Benchmark for spinel NiCr2O4 (Fd-3m)

Lattice constant a
- calculated, optB88-vdW: 8.311 Å
- calculated, vdW-DF-cx: 8.224 Å
- calculated, revPBE: 8.399 Å
- calculated, DFT (LDA): 8.073 Å
- calculated, DFT-r2SCAN: 8.294 Å
- calculated, PBE0: 8.311 Å
- calculated, vdW-DF3-opt2: 8.25 Å
- calculated, DFT-PBEsol: 8.211 Å
- calculated, DFT-HSE06: 8.312 Å
- calculated, optB86b-vdW: 8.256 Å
- calculated, DFT-PBE: 8.333 Å
- calculated, r²SCAN0: 8.29 Å
- calculated, B3LYP: 8.386 Å
- calculated, RPBE: 8.423 Å
- lab: 8.32 Å (H1_1 (spinel type), diffraction)
- lab: 8.319 Å (nichromite, cubic, powder X-ray diffraction)
- lab: 8.3 Å (spinel)

C44
- calculated, DFT-HSE06: 87.7 GPa
- calculated, DFT (LDA): 51.4 GPa
- calculated, PBE0: 87.3 GPa
- calculated, B3LYP: 83.9 GPa
- calculated, r²SCAN0: 91.8 GPa
- calculated, optB88-vdW: 60.8 GPa
- calculated, DFT-PBEsol: 50.8 GPa
- calculated, AM05: 52.7 GPa
- calculated, DFT-PBE: 61 GPa
- calculated, LAK: 85.6 GPa
- lab: 83.5 GPa (spinel)

C12
- calculated, DFT (LDA): 195 GPa
- calculated, r²SCAN0: 179 GPa
- calculated, DFT-PBE: 168 GPa
- calculated, DFT-HSE06: 168 GPa
- calculated, B3LYP: 156 GPa
- calculated, LAK: 156 GPa
- calculated, DFT-PBEsol: 183 GPa
- calculated, optB88-vdW: 178 GPa
- calculated, PBE0: 169 GPa
- calculated, AM05: 172 GPa
- lab: 140 GPa (spinel)